{"compound": "ordered Ba0.5Sr0.5TiN2", "space_group": "P4mm, no. 99", "method": "DFT-HSE06", "calculated direct gap Eg^dir [eV]": 1.98, "calculated Eg^SOC [eV]": 1.83}
{"compound": "ordered SnTe0.5S1.5", "space_group": "C2/m, no. 12", "system": "antisite sulfur on the tellurium sublattice (S_Te), defect formation energy minimized over growth conditions", "method": "r2SCAN+rVV10 with HSE06 band edges", "remark": "Its formation energy is below zero at every Fermi level, so either the crystal takes up this defect in bulk, or a competing phase that would limit it isn't listed", "formation energy for EF in the middle of the band gap [eV]": -0.21}
{"compound": "Sr3Pt2Ge4", "space_group": "C2/m", "method": "DFT-r2SCAN", "unscreened plasma energy of the conduction electrons [eV]": 3.20, "smallest principal Drude plasma energy ħω_p [eV]": 2.07, "lowest plasmon excitation energy [eV]": 12.63, "plasmonic quality factor −ε1/ε2 at 633 nm": 0.06, "percentage of solar radiation absorbed by an opaque slab [%]": 50, "fraction of daylight transmitted by a 10-nm-thick film [%]": 35}
{"compound": "Ti2CSb", "space_group": "R-3m", "system": "(11-20) surface, 4.8 Å film", "method": "DFT-HSE06", "density of electronic states g(E) within roughly 0.2 eV on either side of the Fermi level [states/eV per atom]": 0.508}
{"compound": "TaMnFeSn", "space_group": "F-43m, no. 216", "method": "r2SCAN+SOC", "directionally averaged hole effective mass (harmonic mean) [m₀]": 0.488}
{"compound": "ScSn", "space_group": "Cmcm, no. 63", "method": "DFT-r2SCAN", "enthalpy of formation [eV per atom]": -0.66}
{"compound": "Fm-3m Cu(100) on Pbam PbZrO3(001)", "method": "r2SCAN+rVV10 with HSE06 band edges", "remark": "this method failed a lab check: a barrier's change between two metals on one substrate", "electron Schottky barrier [eV]": 0.777, "hole Schottky barrier [eV]": 2.76}
{"compound": "V5Au", "space_group": "Cmmm, no. 65", "method": "MACE-MPA-0 (machine-learned potential)", "minimum optical phonon frequency ω_min at the Γ point (imaginary modes negative) [1/cm]": 92.88}
{"compound": "melt-quenched amorphous Si15.7B15.3Al8.2O49.3N11.6", "method": "r2SCAN+rVV10", "remark": "a learned potential made the glass", "mass density [g/cm³]": 2.311, "E-modulus [GPa]": 75.917, "average cation coordination number": 3.600, "mean nearest-neighbour bond distance [Å]": 1.601, "per-atom formation energy [eV per atom]": -2.434}
{"compound": "Na2LiAg3Cl6", "space_group": "C2/m, no. 12", "method": "DFT-r2SCAN", "unsigned quadrupole coupling constant (QCC) of Li [MHz]": 0.028, "highest nuclear quadrupole resonance frequency of lithium [MHz]": 0.014}
{"compound": "Ge/Si(111) heterostructure with an interfacial Ge or Si atom replaced by Tl", "system": "1.95·10¹⁴ at./cm²", "method": "DFT-r2SCAN", "energy with respect to the main interfacial site when replacing Si in the silicon interior [eV]": 0.32, "energy at the substitutional site in the sixth Si atomic layer relative to the main interface site [eV]": 0.32, "E(Si site, 3rd atomic layer of Si) − E(main interface site) [eV]": 0.28, "energy difference ΔE (substitutional site in the 2nd Si atomic plane minus main interfacial site) [eV]": 0.25, "E(Si site, 1st atomic layer of Si) − E(main interface site) [eV]": 0.17, "E(Ge site, 1st atomic layer of Ge) − E(main interface site) [eV]": 0.06}
{"compound": "In7Sn", "space_group": "Fm-3m", "method": "DFT-r2SCAN", "DOS at EF with SOC [per eV per atom]": 0.46}